DFT results

- rhombohedral ordered InP0.25Sb0.75 [R3m, #160], -4.5% biaxial strain in the (0001) plane, other dimensions held: PET-OMAD-S (machine-learned potential) lowest zone-centre optic mode frequency (negative when imaginary) 20.72 cm^-1
- monoclinic AlBiSe [P21/m, #11], +2.4% uniaxial strain along [010]: LDA lowest zone-centre optic mode frequency (negative when imaginary) 49.13 cm^-1
- rhombohedral Ta2V3Re [R-3m, #166]: HSE12s lowest zone-centre optic mode frequency (negative when imaginary) 154.1 cm^-1
- ScAgCuIn [F-43m]: r2SCAN lowest zone-centre optic mode frequency (negative when imaginary) 102.6 cm^-1
- tetragonal BaAu2GaGe [I-4m2, #119], -1.5% biaxial strain in the (110) plane: HSE06 lowest zone-centre optic mode frequency (negative when imaginary) 54.29 cm^-1
- trigonal GaIn3N3As [P3m1, #156]: HSE06 lowest zone-centre optic mode frequency (negative when imaginary) 34.69 cm^-1
- rhombohedral Sb3Te2 [R-3m, #166]: HSE06 lowest zone-centre optic mode frequency (negative when imaginary) 37.76 cm^-1
- rhombohedral Sr2TeBr2 [R-3m, #166], +2.25% uniaxial strain along [0001], other dimensions held: rev-vdW-DF2 lowest zone-centre optic mode frequency (negative when imaginary) 54.01 cm^-1
- tetragonal MoGaSb [I4mm, #107]: PET-OMAD-S (machine-learned potential) lowest zone-centre optic mode frequency (negative when imaginary) 165.4 cm^-1
- monoclinic GaBr [C2/m, #12]: r2SCAN+D3(BJ) lowest zone-centre optic mode frequency (negative when imaginary) 36.84 cm^-1
- trigonal BaSrSeSO8 [P3m1, #156], +0.5% biaxial strain in the (10-10) plane: r2SCAN lowest zone-centre optic mode frequency (negative when imaginary) -64.22 cm^-1, average ε∞ 2.431, polarization-averaged long-wavelength refractive index 1.559
- orthorhombic PbSi3CGe3 [Pmm2, #25], +1.2% biaxial strain in the (100) plane: PBEsol lowest zone-centre optic mode frequency (negative when imaginary) 76.67 cm^-1
- trigonal Al2NP [P3m1, #156], -0.8% biaxial strain in the (11-20) plane: PET-OMat-S (machine-learned potential) lowest zone-centre optic mode frequency (negative when imaginary) 143.8 cm^-1
- rhombohedral Sc8ZrN6 [R-3, #148]: MACE-MPA-0 (machine-learned potential) lowest zone-centre optic mode frequency (negative when imaginary) 148.3 cm^-1
- rhombohedral ScY2P [R-3m, #166]: PBEsol lowest zone-centre optic mode frequency (negative when imaginary) 81.63 cm^-1, phonon-limited basal-plane resistivity at 300 K 83.52 μΩ·cm, e-ph resistivity at 300 K (I ∥ c) 79.42 μΩ·cm, EPC constant λ 0.478, electronic mean free path at T = 300 K 2.357 nm
- CaFeF6 [R-3]: r2SCAN lowest zone-centre optic mode frequency (negative when imaginary) -703.5 cm^-1